| formula | symmetry | theory | result |
|---|---|---|---|
| Y8Se3 | R-3m | SevenNet-0 (machine-learned potential) | unit cell volume (hexagonal axes) 945.0 Å³; number of formula units Z 3 |
| lithium chloride (LiCl) | F-43m | rev-vdW-DF2 | unit cell volume (8 atoms) 164.7 Å³ |
| AgIn3 | Pm-3m | r²SCAN | conventional cell volume 93.40 Å³; number of atoms in the cell 4 |
| Pb2Rb2STe2 | C2/m | r²SCAN | unit cell volume (14 atoms) 583.6 Å³ |
| rock-salt lanthanum monoantimonide | Fm-3m | revPBE | conventional cell volume 286.7 Å³; number of formula units Z 4 |
| TiAuIn2 | P4/mmm | r²SCAN | cell volume (Z = 1) 76.53 Å³; volume per atom 19.13 Å³ |
| ZnMg2C3N6 | C2/m | GGA-PBEsol | cell volume 257.5 Å³; number of atoms in the cell 24 |
| SnAlV4 | Cmmm | r²SCAN | cell volume V 183.7 Å³; number of atoms in the cell 12; volume per atom 15.31 Å³ |